Simulation summary

crystal; space group; theory; result
Zr2Cd; I4/mmm; r2SCAN; unit cell volume (6 atoms) 133.5 Å³
TmNi2Sn; P63/mmc; r2SCAN; "unit cell volume 269.3 Å³; number of atoms in the cell 16"
α-Sr2CrO4; I4/mmm; r2SCAN; unit cell volume (14 atoms) 179.9 Å³
SrCaPt2Ga; C2; r2SCAN+SOC; "unit cell volume 223.9 Å³; number of atoms in the cell 10"
Ba2AuO4; I4/mmm; LDA; unit cell volume (Z = 2) 217.4 Å³
α-silver gallium oxide; -; LDA; unit cell volume (hexagonal axes, Z = 3) 138.6 Å³
omega-tungsten diboride; -; MS-PBEl; "unit cell volume 109.7 Å³; number of formula units Z 4"
rock-salt titanium mononitride; -; r2SCAN; "unit cell volume (8 atoms) 76.23 Å³; volume per atom 9.529 Å³"
KAg23Ni7InF48; P-1; r2SCAN+U; "unit cell volume 1096 Å³; number of atoms in the cell 80"
Mo2Si3C5; Imm2; PBEsol; "unit cell volume (20 atoms) 226.9 Å³; volume per atom 11.35 Å³"
La2Rh2Zn; C2/c; r2SCAN; "unit cell volume 440.0 Å³; number of formula units Z 4"
TiW3O8; Pm; r2SCAN+U; "unit cell volume 391.0 Å³; number of atoms in the cell 36"
K2PdSe10; Pbam; PBE0; "unit cell volume 1624 Å³; number of formula units Z 4"
K4CuAgSb2; C2/m; HSE06; "unit cell volume 543.3 Å³; number of formula units Z 2"
CuIn2; Fm-3m; LDA; unit cell volume (12 atoms) 237.4 Å³
CaBiS2Br; C2/m; MACE-MPA-0 (machine-learned potential); "unit cell volume 564.3 Å³; number of formula units Z 4"
Ta2Nb3C3Te4; P3m1; PBE; unit cell volume (Z = 1) 240.7 Å³
TiNbAl2; P4/mmm; r2SCAN; unit cell volume (Z = 3) 196.8 Å³
8H-zinc sulphide; -; Stillinger-Weber (force field); "unit cell volume 316.0 Å³; number of formula units Z 8; volume per atom 19.75 Å³"
pyrite-type magnesium ditelluride; -; PBEsol; "unit cell volume 342.9 Å³; number of atoms in the cell 12"
HfPdGe; P63mc; PBEsol; unit cell volume (Z = 2) 102.2 Å³
Ta2NbRu; Fm-3m; r2SCAN; "unit cell volume 265.1 Å³; number of atoms in the cell 16"
Sc5Ag4Sn; P4/mmm; r2SCAN; unit cell volume (Z = 1) 204.8 Å³
BaMgZn2; Amm2; optPBE-vdW; unit cell volume (Z = 2) 226.2 Å³
Bi2Ni3Mn2O12; R-3; r2SCAN; "unit cell volume (hexagonal axes, 57 atoms) 594.5 Å³; volume per atom 10.43 Å³"
Ba2Rh2Zn; R-3m; HSE06; "unit cell volume (hexagonal axes) 503.7 Å³; number of formula units Z 3"
Mo2S3Se; Pm; vdW-DF-C09; "unit cell volume 108.4 Å³; number of atoms in the cell 6; volume per atom 18.06 Å³"
CaWSe4; I41/a; PET-OMAD-S (machine-learned potential); "unit cell volume 638.5 Å³; number of formula units Z 4; volume per atom 26.60 Å³"
Cs2HfO3; Cmce; r2SCAN; "unit cell volume 1183 Å³; number of formula units Z 8"
K4Zn7Sn6Sb10; P-4; HSE06; "unit cell volume 1668 Å³; number of atoms in the cell 54"
Hf4NiB; C2/m; r2SCAN; "unit cell volume 825.1 Å³; number of formula units Z 8"
Ti2NiPd; Pmmn; r2SCAN; unit cell volume (Z = 2) 115.3 Å³